Calculated properties

Formula; Symmetry; Method; Result
MgCuAl; Imma; DFT (r2SCAN); "energy above the convex hull 9 meV/atom; cohesive energy E_c 3.27 eV per atom; total density of states (TDOS) at E_F 0.20 per eV per atom; γ_bare 1.38 mJ/(mol K²); density ρ 4.09 g cm⁻³"
HfCo4Ir; F-43m; DFT (r2SCAN); "energy above the convex hull 65 meV/atom; cohesive energy E_c 5.68 eV per atom; total density of states (TDOS) at E_F 0.72 per eV per atom; γ_bare 10.14 mJ/(mol K²); density ρ 13.18 g cm⁻³; formation energy with SOC -0.290 eV per atom"
Ta2BSb; P63/mmc; DFT (r2SCAN); "energy above the convex hull 93 meV/atom; cohesive energy E_c 6.61 eV per atom; total density of states (TDOS) at E_F 0.27 per eV per atom; γ_bare 2.56 mJ/(mol K²); density ρ 12.56 g cm⁻³; formation energy with SOC -0.454 eV per atom"
YbGaGe; P63/mmc; DFT (r2SCAN); "energy above the convex hull 0.0 meV/atom; cohesive energy E_c 3.58 eV per atom; total density of states (TDOS) at E_F 0.43 per eV per atom; γ_bare 3.03 mJ/(mol K²); density ρ 8.31 g cm⁻³; formation energy with SOC -0.667 eV per atom"
LaPd6Si4; P-6m2; DFT (r2SCAN); "energy above the convex hull 19 meV/atom; cohesive energy E_c 5.08 eV per atom; total density of states (TDOS) at E_F 0.40 per eV per atom; γ_bare 10.3 mJ/(mol K²); density ρ 8.52 g cm⁻³"
Ca3Cu4Zn4; Immm; DFT (r2SCAN); "energy above the convex hull 49 meV/atom; cohesive energy E_c 2.70 eV per atom; total density of states (TDOS) at E_F 0.45 per eV per atom; γ_bare 11.7 mJ/(mol K²); density ρ 5.03 g cm⁻³"
AuSb2As2; C2/m; r²SCAN+rVV10; "energy above the convex hull 100 meV/atom; cohesive energy E_c 3.04 eV per atom; total density of states (TDOS) at E_F 0.30 per eV per atom; γ_bare 3.60 mJ/(mol K²); density ρ 8.32 g cm⁻³; formation energy with SOC 0.067 eV per atom"
Ba4PtAg; C2/c; r²SCAN+rVV10; "energy above the convex hull 65 meV/atom; cohesive energy E_c 3.40 eV per atom; total density of states (TDOS) at E_F 0.79 per eV per atom; γ_bare 11.22 mJ/(mol K²); density ρ 5.06 g cm⁻³; formation energy with SOC -0.348 eV per atom"
Ir2CoGa; P4/mmm; DFT (r2SCAN); "energy above the convex hull 74 meV/atom; cohesive energy E_c 5.60 eV per atom; total density of states (TDOS) at E_F 0.69 per eV per atom; γ_bare 6.48 mJ/(mol K²); density ρ 15.9 g cm⁻³; formation energy with SOC -0.125 eV per atom"
Ag2CuPuO6; C2/m; DFT (r2SCAN); "energy above the convex hull 77 meV/atom; cohesive energy E_c 4.23 eV per atom; total density of states (TDOS) at E_F 0.24 per eV per atom; γ_bare 5.5 mJ/(mol K²); density ρ 7.85 g cm⁻³; formation energy with SOC -1.290 eV per atom"
Ca5Rh2Au; I4/mcm; DFT (r2SCAN); "energy above the convex hull 0.0 meV/atom; cohesive energy E_c 3.58 eV per atom; total density of states (TDOS) at E_F 0.51 per eV per atom; γ_bare 9.68 mJ/(mol K²); density ρ 4.87 g cm⁻³; formation energy with SOC -0.488 eV per atom"
Li2LaTa2O7; I4/mmm; DFT (r2SCAN); "energy above the convex hull 53 meV/atom; cohesive energy E_c 6.62 eV per atom; total density of states (TDOS) at E_F 0.11 per eV per atom; γ_bare 3.0 mJ/(mol K²); density ρ 7.24 g cm⁻³; formation energy with SOC -3.041 eV per atom"
Hf3Ni2Rh2As4; Pm; DFT (r2SCAN); "energy above the convex hull 54 meV/atom; cohesive energy E_c 5.45 eV per atom; total density of states (TDOS) at E_F 0.55 per eV per atom; γ_bare 14.3 mJ/(mol K²); density ρ 10.58 g cm⁻³; formation energy with SOC -0.838 eV per atom"
Sr3Mg4Pd4; Immm; DFT (r2SCAN); "energy above the convex hull 38 meV/atom; cohesive energy E_c 3.13 eV per atom; total density of states (TDOS) at E_F 0.40 per eV per atom; γ_bare 10.4 mJ/(mol K²); density ρ 5.04 g cm⁻³"
ordered Ta3Ga0.5Al0.5; R-3; DFT (r2SCAN); "energy above the convex hull 85 meV/atom; cohesive energy E_c 6.92 eV per atom; total density of states (TDOS) at E_F 1.02 per eV per atom; γ_bare 9.60 mJ/(mol K²); density ρ 14.21 g cm⁻³; formation energy with SOC -0.151 eV per atom"
LaZnGe; P63/mmc; DFT (r2SCAN); "energy above the convex hull 0.0 meV/atom; cohesive energy E_c 3.90 eV per atom; total density of states (TDOS) at E_F 0.33 per eV per atom; γ_bare 2.31 mJ/(mol K²); density ρ 6.62 g cm⁻³"
La5Co2Cu2; Ima2; DFT (r2SCAN); "energy above the convex hull 118 meV/atom; cohesive energy E_c 4.09 eV per atom; total density of states (TDOS) at E_F 0.81 per eV per atom; γ_bare 17.19 mJ/(mol K²); density ρ 6.92 g cm⁻³"
Ba8RhIn2; C2/m; DFT (r2SCAN); "energy above the convex hull 51 meV/atom; cohesive energy E_c 2.70 eV per atom; total density of states (TDOS) at E_F 0.65 per eV per atom; γ_bare 16.9 mJ/(mol K²); density ρ 4.22 g cm⁻³"
CaLaRh4Ge4; P4/mmm; DFT (r2SCAN); "energy above the convex hull 7 meV/atom; cohesive energy E_c 5.24 eV per atom; total density of states (TDOS) at E_F 0.45 per eV per atom; γ_bare 10.6 mJ/(mol K²); density ρ 8.01 g cm⁻³"
Mn2Rh3Si; Cmmm; DFT (r2SCAN); "energy above the convex hull 0.0 meV/atom; cohesive energy E_c 5.25 eV per atom; total density of states (TDOS) at E_F 0.23 per eV per atom; γ_bare 3.18 mJ/(mol K²); density ρ 9.16 g cm⁻³"
ZrMnP; P21/m; DFT (r2SCAN); "energy above the convex hull 13 meV/atom; cohesive energy E_c 5.19 eV per atom; total density of states (TDOS) at E_F 0.46 per eV per atom; γ_bare 3.24 mJ/(mol K²); density ρ 6.53 g cm⁻³"
Y2Zr2GaSb; I4mm; DFT (r2SCAN); "energy above the convex hull 44 meV/atom; cohesive energy E_c 4.88 eV per atom; total density of states (TDOS) at E_F 0.85 per eV per atom; γ_bare 12.00 mJ/(mol K²); density ρ 6.13 g cm⁻³; formation energy with SOC -0.717 eV per atom"
Sr2Ir2In; C2/c; DFT (r2SCAN); "energy above the convex hull 10 meV/atom; cohesive energy E_c 4.49 eV per atom; total density of states (TDOS) at E_F 0.53 per eV per atom; γ_bare 6.30 mJ/(mol K²); density ρ 9.01 g cm⁻³; formation energy with SOC -0.425 eV per atom"
HfRh3B; Pm-3m; DFT (r2SCAN); "energy above the convex hull 43 meV/atom; cohesive energy E_c 6.59 eV per atom; total density of states (TDOS) at E_F 0.02 per eV per atom; γ_bare 0.25 mJ/(mol K²); density ρ 12.03 g cm⁻³; formation energy with SOC -0.815 eV per atom"
Ca2Au4Ga3Sb; P-4m2; DFT (r2SCAN); "energy above the convex hull 70 meV/atom; cohesive energy E_c 3.45 eV per atom; total density of states (TDOS) at E_F 0.44 per eV per atom; γ_bare 10.3 mJ/(mol K²); density ρ 9.28 g cm⁻³; formation energy with SOC -0.571 eV per atom"
Ag3Au8Al2; P2/m; DFT (r2SCAN); "energy above the convex hull 43 meV/atom; cohesive energy E_c 3.47 eV per atom; total density of states (TDOS) at E_F 0.30 per eV per atom; γ_bare 9.1 mJ/(mol K²); density ρ 13.53 g cm⁻³; formation energy with SOC -0.153 eV per atom"
Pd2O3; Cmmm; DFT (r2SCAN); "energy above the convex hull 0.0 meV/atom; cohesive energy E_c 3.85 eV per atom; total density of states (TDOS) at E_F 0.30 per eV per atom; γ_bare 3.50 mJ/(mol K²); density ρ 7.62 g cm⁻³"
SrCa8Pd6; R-3; DFT (r2SCAN); "energy above the convex hull 65 meV/atom; cohesive energy E_c 3.42 eV per atom; total density of states (TDOS) at E_F 0.41 per eV per atom; γ_bare 14.5 mJ/(mol K²); density ρ 4.37 g cm⁻³"
RbAg2HfBr8; P-1; r²SCAN+rVV10; "energy above the convex hull 50 meV/atom; cohesive energy E_c 3.27 eV per atom; total density of states (TDOS) at E_F 0.19 per eV per atom; γ_bare 5.4 mJ/(mol K²); density ρ 4.99 g cm⁻³; formation energy with SOC -1.127 eV per atom"
CaBi2TeO8; Cmmm; DFT (r2SCAN); "energy above the convex hull 109 meV/atom; cohesive energy E_c 4.08 eV per atom; total density of states (TDOS) at E_F 0.13 per eV per atom; γ_bare 3.7 mJ/(mol K²); density ρ 6.94 g cm⁻³; formation energy with SOC -1.357 eV per atom"
LaTiN2; P4/nmm; DFT (r2SCAN); "energy above the convex hull 56 meV/atom; cohesive energy E_c 6.23 eV per atom; total density of states (TDOS) at E_F 0.33 per eV per atom; γ_bare 3.12 mJ/(mol K²); density ρ 6.21 g cm⁻³"
KCaCu2Cl6; P-1; r²SCAN+U+rVV10; "energy above the convex hull 94 meV/atom; total density of states (TDOS) at E_F 0.78 per eV per atom; γ_bare 18.3 mJ/(mol K²); density ρ 2.54 g cm⁻³"